O (space group P42/mnm) | r²SCAN+D3(BJ) (remark: doubtful) | unit cell volume (4 atoms) 71.77 Å³
Ca4BiSbO (space group Cmcm) | SevenNet-0 (machine-learned potential) | volume of the unit cell (Z = 4) 743.9 Å³